Simulation summary

C4H6N4O3S2 (P-1) | r2SCAN+D4 | computed E_g^dir 3.652 eV
FeGaMn2 (P4/mmm) | HSE06 | computed energy band gap 0.00 eV
Cu2WS4 (copper tungsten sulfide) (P-42c) | r2SCANh | volume 22.9 Å3/atom
NaBe4Sb3 (R-3m) | PBEsol | lowest zone-center optical phonon frequency (negative if imaginary) -41.30 cm-1
N5RuTa3V (P3m1) | PBEsol | lowest zone-center optical phonon frequency (negative if imaginary) -174.5 cm-1
Pd6Ge2As (P-62m) | r2SCAN | interband ε_2 at 0.5 eV 34 | interband ε_2 at 0.75 eV 26 | interband ε_2 at 1 eV 25 | interband ε_2 at 1.25 eV 29 | interband ε_2 at 1.5 eV 28 | interband ε_2 at 2 eV 26
Co0.733Rh0.267Al (Pm-3m), random alloy | r2SCAN | energy of mixing 16.1 meV atom⁻¹ | solid-solution interaction parameter W 0.165 eV per shared site | net spin magnetic moment per atom 0.00 μB per atom | crystallographic density D_x 6.78 g cm⁻³ | relative excess volume V^E/V_Vegard 0.9 %
La8Ge3SbTe4 (R-3m) | r2SCAN+rVV10 | average Bader volume of La 24.4 Å3 | average Bader volume of Ge 38.4 Å3 | average Bader volume of Sb 42.7 Å3 | average Bader volume of Te 43.7 Å3
B3Ca5FO9 (Cm), at p = 4 GPa | r2SCAN | ⟨ε_∞⟩ 2.821 | static refractive index n(0) averaged over directions 1.680
Cs6PbSe4 (P63mc) | r2SCAN+rVV10 | volume 42.8 Å3/atom
PtTe2 on HgI2 | r2SCAN+rVV10 with HSE06 band edges (remark: this method failed a lab check: barrier for holes) | VBO (HgI2 − PtTe2) -1.80 eV
Ge2NbTiZr2 (P-4m2) | PBEsol | density of states within about 0.4 eV of the Fermi energy 0.611 states/eV per atom | highest Γ-point phonon frequency of the simulation cell 320.9 cm-1 | alloy formation enthalpy from the P4/nmm parent compounds ZrTiGe and ZrNbGe -14.19 meV atom⁻¹